PbSnCdSe$_{3}$ (P2$_{1}$/m) / DFT-PBEsol / unit-cell volume 337.7 Å³ / number of formula units Z 2
copper aluminum dioxide (Pna2$_{1}$) / r²SCAN+U / unit-cell volume (Z = 4) 177.0 Å³ / volume per atom 11.06 Å³
CrCo (P4/mmm) / MEAM (force field) (remark: doubtful: it relaxed to a cell whose proportions differ from the given one's by over 8%) / unit-cell volume 22.59 Å³ / number of formula units Z 1
Ta$_{2}$NiPd$_{11}$Al$_{2}$ (I4/mmm) / EAM (force field) / unit-cell volume (32 atoms) 485.5 Å³
Nb$_{2}$WCo$_{4}$Ni (Pmmm) / PET-OMat-S (machine-learned potential) / unit-cell volume (Z = 1) 103.8 Å³
Zn$_{2}$SSe (Pmc2$_{1}$) / PET-MAD-S 1.6 (machine-learned potential) / unit-cell volume (8 atoms) 169.2 Å³ / volume per atom 21.15 Å³
fcc elemental ruthenium / DFT-r2SCAN / unit-cell volume (4 atoms) 54.51 Å³
beta-indium(II) selenide / r²SCAN+D4 / unit-cell volume 239.6 Å³ / number of atoms in the cell 8
FeB-type lanthanum monosilicide (Pnma) / DFT-PBEsol / unit-cell volume 198.2 Å³ / number of formula units Z 4 / volume per atom 24.77 Å³
GaBi (I4/m) / DFT-r2SCAN / unit-cell volume (16 atoms) 418.1 Å³ / volume per atom 26.13 Å³
Ca$_{3}$Cu$_{2}$O$_{4}$Cl$_{2}$ (I4/mmm) / r²SCAN+rVV10 / unit-cell volume (Z = 2) 310.2 Å³
InGaS3 (Cc) / DFT-PBEsol / unit-cell volume 474.2 Å³ / number of formula units Z 4
B20 RuGe / DFT-r2SCAN / unit-cell volume (Z = 4) 114.5 Å³
MoAg (Cmmm) / DFT-r2SCAN / unit-cell volume (Z = 2) 64.67 Å³
SiSn (P63mc) / MACE-MPA-0 (machine-learned potential) / unit-cell volume (4 atoms) 109.5 Å³ / volume per atom 27.37 Å³
SiP (Cmc21) / DFT-HSE06 / unit-cell volume 1116 Å³ / number of formula units Z 24
PbLu$_{2}$Se$_{4}$ (Cmmm) / r²SCAN+rVV10 / unit-cell volume (Z = 2) 369.6 Å³
PtPdSe$_{4}$ (P$\bar{1}$) / optPBE-vdW / unit-cell volume (Z = 1) 128.5 Å³
Ag$_{2}$CdSnSSe$_{3}$ (Amm2) / PET-OMAD-S (machine-learned potential) / unit-cell volume (32 atoms) 845.7 Å³
CaTi2O5 (Pnma) / DFT-HSE06 / unit-cell volume (Z = 4) 382.7 Å³
LiPbCl3 (Cmcm) / DFT-r2SCAN / unit-cell volume (20 atoms) 452.2 Å³ / volume per atom 22.61 Å³
CuIn (P6/mmm) / SCAN / unit-cell volume (6 atoms) 108.3 Å³ / volume per atom 18.05 Å³
YTa$_{3}$C$_{4}$ (P4/mmm) / DFT-r2SCAN / unit-cell volume (8 atoms) 96.16 Å³
NbPt$_{2}$Ni (I$\bar{4}$m2) / DFT-HSE06 / unit-cell volume 115.3 Å³ / number of atoms in the cell 8